First-principles data

Q: What does r2SCAN give for NiYC₂ (Amm2, #38)?
A: The ΔEf is -0.43 eV per atom.

Task: estimate the r2SCAN result for OsNa₂O₅ (P2₁/c, #14).
Answer: bulk modulus K 37 GPa

Task: estimate the r2SCAN + spin-orbit coupling result for chalcopyrite ZnSiP2 (I-42d).
Answer: Seebeck coefficient S of the undoped material at 900 K -152 uV/K

Q: What does HSE06 + spin-orbit coupling give for electrons as charge carriers in phosphenic fluoride (PO₂F) (P2₁2₁2₁, #19)?
A: The Seebeck coefficient at 900 K and a carrier concentration of 1e+18 cm⁻³ is -566 uV/K, the Seebeck coefficient at 900 K and a carrier concentration of 1e+19 cm⁻³ is -369 uV/K and the Seebeck coefficient at 900 K and a carrier concentration of 1e+20 cm⁻³ is -183 uV/K.

Q: What does PET-OMAD-S (machine-learned potential) give for zirconium monogermanide (ZrGe) (Cmcm, #63)?
A: The GH is 70.36 GPa, the aggregate Young's modulus Y (VRH) is 177.2 GPa, the Voigt-Reuss-Hill Poisson ratio ν_VRH is 0.259, the longitudinal sound speed in the polycrystalline material is 5.401 km s⁻¹, the transverse elastic wave velocity in the polycrystal is 3.079 km s⁻¹ and the Debye temperature from elastic constants is 386.4 K.

Q: What does r2SCAN give for Sn₃Ag₂Sr₃ (Cmcm, #63)?
A: The ρλ product along the least favorable axis is 50.7 ×10⁻¹⁶ Ω m².

Task: estimate the r2SCAN+rVV10 result for an electron trapped by its own lattice distortion in zinc azide (Zn(N₃)₂) (P2₁/c, #14).
Answer: trapping energy 1.44 eV, level position below the CBM 3.41 eV, distortion energy E_dist 1.97 eV and barrier height for site-to-site hopping 0.89 eV

Q: What does r2SCAN give for LaMg3P3 (P63/mmc)?
A: The E above hull is 19 meV/atom, the atomization energy per atom is 3.84 eV per atom and the density ρ is 3.07 g/cc.

Task: estimate the r2SCAN result for SrAlGeF (P4/nmm) (at 300 K).
Answer: third- to second-order force ratio F3/F2 in percent at classical thermal displacements 20, four-phonon scattering as a percentage of all scattering of heat-carrying phonons 8 and wave-like tunneling share of κL in percent 2

Q: What does PET-OMAD-S (machine-learned potential) give for BiCdZnNaKSb (P3m1, #156)?
A: The lowest zone-centre optic mode frequency (negative when imaginary) is 28.61 1/cm.

Task: estimate the r2SCAN result for IrFeHf₂ (P4/mmm, #123).
Answer: wavelength of the dip in reflectivity 510 nm and minimum reflectance of the dip 44 %

Task: estimate the r2SCAN result for In4GaSn (P4/mmm).
Answer: ħω_p 9.48 eV, rms band velocity at the Fermi level 13.7 ×10⁵ m/s, product of resistivity and mean free path 7.83 ×10⁻¹⁶ Ω m², minimum unscreened plasma frequency 9.39 eV, largest principal value of ωp 9.66 eV and ρλ product along the best axis 7.70 ×10⁻¹⁶ Ω m²

Q: What does PBEsol give for Zn₂CdMgO₄ (R3m, #160)?
A: The CBM effective mass is 0.14 m₀.

Q: What does r2SCAN give for the (1 1 0) surface of SnBi₁₂O₂₀ (I23, #197) (terminated by half a layer of Bi over 3 O)?
A: The outward shift δz of outer Bi atoms with respect to mid-slab is -0.29 angstrom.

Q: What does r2SCAN with HSE06 band edges give for Li on Cd's site in MgCdSi2As4 (I-4)?
A: The (0/-) acceptor level above the valence band is 0.03 eV and the (0/-) acceptor level below the conduction band is 1.85 eV.

Q: What does PBEsol give for ordered Ga₀.₈Al₀.₂Sb (Cm, #8) (+0.8% (112̄0) biaxial strain)?
A: The total energy per atom referenced to zero strain is 1.134 meV/atom and the avg. in-plane stress (+ = tension) is 0.858 GPa.